Simulation summary

## GaCrS3 [C2/c, #15]
DFT-r2SCAN results
ω_max: 416 cm^-1
highest long-wavelength LO phonon frequency ωLO: 416 cm^-1
mean vibrational frequency: 243 cm^-1
equivalent Debye temperature for the first phonon frequency moment: 466 K
width of the largest phonon bandgap: 0 cm^-1
zero-point energy (ZPE): 45.2 meV per atom

## AlSiP [R3m]
DFT-r2SCAN results
ω_max: 504 cm^-1
highest long-wavelength LO phonon frequency ωLO: 504 cm^-1
mean vibrational frequency: 315 cm^-1
equivalent Debye temperature for the first phonon frequency moment: 605 K
width of the largest phonon bandgap: 0 cm^-1
zero-point energy (ZPE): 58.7 meV per atom